{"formula": "CuRb2Br3Cl", "sg": "Amm2, orthorhombic", "xc": "PBEsol+DMFT", "remark": "not the ground state", "electronic heat capacity coefficient [mJ/(mol K²)]": 12.117}
{"formula": "Ti4CN2O", "sg": "P2/m, monoclinic", "xc": "PBEsol+DMFT", "electronic heat capacity coefficient [mJ/(mol K²)]": 8.120}
{"formula": "CoRuSc2", "sg": "P4/mmm, tetragonal", "xc": "GGA-PBEsol", "standard entropy at 298.15 K [J/(mol K)]": 119.92}
{"formula": "Ba2SnGeTe5", "sg": "Cmc21", "xc": "r²SCAN+rVV10", "E_hull [meV atom⁻¹]": 25, "cohesion energy [eV per atom]": 3.75, "DOS(EF) [per eV per atom]": 0.18, "γ_bare [mJ/(mol K²)]": 3.78, "ρ [g/cm³]": 5.71, "ΔHf (incl. SOC) [eV per atom]": -1.028}
{"formula": "Al3AgCa", "sg": "I4mm, tetragonal", "xc": "r²SCAN", "E_hull [meV atom⁻¹]": 3, "cohesion energy [eV per atom]": 3.44, "DOS(EF) [per eV per atom]": 0.38, "γ_bare [mJ/(mol K²)]": 4.45, "ρ [g/cm³]": 3.72}
{"formula": "AlMg3Ba4", "sg": "P4/mmm, tetragonal", "xc": "r²SCAN", "E_hull [meV atom⁻¹]": 62, "cohesion energy [eV per atom]": 2.17, "DOS(EF) [per eV per atom]": 0.78, "γ_bare [mJ/(mol K²)]": 14.72, "ρ [g/cm³]": 3.35}
{"formula": "NiAsTe", "sg": "P21/c", "xc": "r²SCAN", "E_hull [meV atom⁻¹]": 47, "cohesion energy [eV per atom]": 3.47, "DOS(EF) [per eV per atom]": 0.57, "γ_bare [mJ/(mol K²)]": 4.02, "ρ [g/cm³]": 7.43, "ΔHf (incl. SOC) [eV per atom]": -0.201}
{"formula": "silver zinc tin sulfide (Ag2ZnSnS4)", "sg": "I-4, tetragonal", "xc": "r²SCAN", "constant-volume heat capacity at 50 K [J/(mol K)]": 71.2, "constant-volume heat capacity at 100 K [J/(mol K)]": 120.8, "constant-volume heat capacity at 200 K [J/(mol K)]": 168.8, "constant-volume heat capacity at 298 K [J/(mol K)]": 184.0, "constant-volume heat capacity at 600 K [J/(mol K)]": 195.2, "constant-volume heat capacity at 1000 K [J/(mol K)]": 198.4}
{"formula": "Sr3CoON2", "sg": "P4/mmm", "xc": "r²SCAN", "phonon entropy Sph(50 K) [J/(mol K)]": 14.7, "phonon entropy Sph(100 K) [J/(mol K)]": 58.1, "phonon entropy Sph(200 K) [J/(mol K)]": 136.5, "phonon entropy Sph(298 K) [J/(mol K)]": 193.9, "phonon entropy Sph(600 K) [J/(mol K)]": 306.6, "phonon entropy Sph(1000 K) [J/(mol K)]": 393.4}
{"formula": "Sn3In4", "sg": "P2_1/m, monoclinic", "xc": "r²SCAN", "cohesion energy [eV per atom]": 2.71, "DOS(EF) [per eV per atom]": 0.50, "γ_bare [mJ/(mol K²)]": 8.19, "ρ [g/cm³]": 7.12, "ΔHf (incl. SOC) [eV per atom]": 0.057}
{"formula": "TiHfGe", "sg": "P4/nmm, tetragonal", "case": "under biaxial strain of +2% in the (110) plane", "xc": "PBEsol+DMFT", "electronic heat capacity coefficient [mJ/(mol K²)]": 6.897}
{"formula": "Ta2Se8I", "sg": "I422, tetragonal", "xc": "r²SCAN+rVV10", "E_hull [meV atom⁻¹]": 0.0, "cohesion energy [eV per atom]": 4.20, "DOS(EF) [per eV per atom]": 0.08, "γ_bare [mJ/(mol K²)]": 2.1, "ρ [g/cm³]": 6.36, "ΔHf (incl. SOC) [eV per atom]": -0.579}
{"formula": "AuBaSeF", "sg": "Cmme, orthorhombic", "xc": "r²SCAN", "constant-volume heat capacity at 50 K [J/(mol K)]": 44.8, "constant-volume heat capacity at 100 K [J/(mol K)]": 72.8, "constant-volume heat capacity at 200 K [J/(mol K)]": 91.2, "constant-volume heat capacity at 298 K [J/(mol K)]": 95.6, "constant-volume heat capacity at 600 K [J/(mol K)]": 98.8, "constant-volume heat capacity at 1000 K [J/(mol K)]": 99.2}
{"formula": "Al2Fe3Si", "sg": "P-3m1, trigonal", "xc": "PBEsol+DMFT", "electronic heat capacity coefficient [mJ/(mol K²)]": 21.546}
{"formula": "BiCu5Y2", "sg": "Amm2, orthorhombic", "xc": "PET-MAD, harmonic, on a structure that the potential relaxed and DFT didn't", "upper-to-lower edge frequency ratio of the lowest phonon band gap (machine-learning potential, 1 if no gap)": 1, "ZPE (MLIP) [meV atom⁻¹]": 25.7, "vibrational entropy at 298 K by a learned potential [J/(mol K)]": 304.0}
{"formula": "Sc2Te3", "sg": "C2/m", "xc": "r²SCAN+rVV10", "phonon entropy Sph(50 K) [J/(mol K)]": 28.0, "phonon entropy Sph(100 K) [J/(mol K)]": 78.0, "phonon entropy Sph(200 K) [J/(mol K)]": 150.0, "phonon entropy Sph(298 K) [J/(mol K)]": 197.0, "phonon entropy Sph(600 K) [J/(mol K)]": 282.5, "phonon entropy Sph(1000 K) [J/(mol K)]": 345.5}
{"formula": "ZnRu2La2", "sg": "Immm, orthorhombic", "xc": "PBEsol+DMFT", "electronic heat capacity coefficient [mJ/(mol K²)]": 11.515}
{"formula": "NbBiCa2O6", "sg": "Cmc2_1, orthorhombic", "xc": "r²SCAN", "phonon entropy Sph(50 K) [J/(mol K)]": 23, "phonon entropy Sph(100 K) [J/(mol K)]": 70, "phonon entropy Sph(200 K) [J/(mol K)]": 162, "phonon entropy Sph(298 K) [J/(mol K)]": 236, "phonon entropy Sph(600 K) [J/(mol K)]": 390, "phonon entropy Sph(1000 K) [J/(mol K)]": 512}
{"formula": "AlAgY2", "sg": "Pmma, orthorhombic", "xc": "r²SCAN", "E_hull [meV atom⁻¹]": 11, "cohesion energy [eV per atom]": 4.07, "DOS(EF) [per eV per atom]": 0.54, "γ_bare [mJ/(mol K²)]": 5.08, "ρ [g/cm³]": 5.48}
{"formula": "V2CO", "sg": "P6_3/mmc, hexagonal", "case": "shear strain of +3.6% between the [0001] and [1-100] directions", "xc": "PBEsol+DMFT", "electronic heat capacity coefficient [mJ/(mol K²)]": 6.104}
{"formula": "VZr2C", "sg": "P-6m2, hexagonal", "xc": "PBEsol+DMFT", "electronic heat capacity coefficient [mJ/(mol K²)]": 14.944}
{"formula": "tau-boride Co20Ti3B6", "xc": "r²SCAN", "volume V at T = 300 K [Å³/atom]": 9.98, "ρ(300 K) [g/cm³]": 7.96, "bulk modulus K0 in the static approximation [GPa]": 229, "modulus of hydrostatic compression at a temperature of 0 K [GPa]": 224, "modulus of hydrostatic compression at a temperature of 300 K [GPa]": 220, "Cp(300 K) [J/(mol K)]": 635}
{"formula": "ZrUFrTe5", "sg": "Pmma, orthorhombic", "xc": "r²SCAN+rVV10", "E_hull [meV atom⁻¹]": 0.0, "DOS(EF) [per eV per atom]": 0.32, "γ_bare [mJ/(mol K²)]": 5.92, "ρ [g/cm³]": 6.96, "ΔHf (incl. SOC) [eV per atom]": -1.073}
{"formula": "Mg3ScLa12", "sg": "P4/mmm, tetragonal", "xc": "r²SCAN", "E_hull [meV atom⁻¹]": 39, "cohesion energy [eV per atom]": 3.54, "DOS(EF) [per eV per atom]": 1.04, "γ_bare [mJ/(mol K²)]": 39.2, "ρ [g/cm³]": 5.39}